With r2SCAN+rVV10, we obtain for KGe2I5 in I4/mcm a net magnetization of 0.00 μ_B/atom.
With GGA-PBEsol, we obtain for LiAg3 in No. 139 a phonon-limited electrical resistivity at room temperature in the lowest-resistivity direction of 3.23 μΩ·cm, a ρ_max/ρ_min over crystal directions of 1.09, a ρ_ph(77 K) from Ziman's resistivity formula of 0.58 μΩ·cm, a temperature coefficient of the phonon-limited resistivity at room temperature of 0.37 % per K, a τ_Drude(300 K) of 24.4 fs and a ħω_p (PBEsol) of 7.66 eV.
Calculations on K2NbO3(OH) in No. 1 with r²SCAN yield a density ρ of 3.65 g/cm^3, an energy relative to the most stable decomposition products of 6 meV per atom and an E_coh of 5.00 eV atom⁻¹.
Calculations on Ce2OsAl3 in R-3m with GGA-PBE yield a theoretical band gap of 0.00 eV.
Experiment gives ZnS (zincblende, F-43m) at ambient pressure an electron mass of 0.34 m_e (average mass at zone centre). With GGA-PBEsol, we obtain for cubic ZnS (9 GPa) an electron effective mass of 0.19 mₑ.
With r2SCAN+rVV10, we obtain for Mg9Se8I2 in No. 115 a static k value of 6.3.
With PET-OMat-S (machine-learned potential), we obtain for HfNbTiN3 in No. 107 a G_VRH of 119.3 GPa, a Young's modulus (Voigt–Reuss–Hill average) of 310.5 GPa, an elastic constant C11 of 461.1 GPa, an elastic constant C12 of 229.6 GPa, an elastic constant C13 of 127.9 GPa and an elastic constant C33 of 456.7 GPa.
With HSE, we obtain for Mg2GeO4 in No. 227 a net magnetization of 0.00 μ_B/atom.
Calculations on GeReF8 in No. 123 with r2SCAN+rVV10 yield a site magnetic moment (max.) of 1.29 μ_B, a saturation magnetic polarisation J_s of 0.00 T and an energy of the lowest non-ferromagnetic order relative to the ferromagnetic state of -219 meV per magnetic atom.
With r2SCAN+rVV10, we obtain for Cs2BaSrSb2 in No. 129 a volume of 49.2 Å3/atom.
Calculations on HfSnO3 in No. 148 with r2SCAN+rVV10 yield a volume of 17.0 Å3/atom.
Calculations on AlO(OH) in No. 36 with a switching path (energies and Berry phases in r2SCAN+rVV10) yield a theoretical polarization switching field of 44.0 MV/cm.